{"compound": "Ir4CuAuZn6", "space_group": "P2/m", "method": "PET-MAD-S 1.6 (machine-learned potential)", "ΔE relative to the C2/m configuration [meV/atom]": -7.838}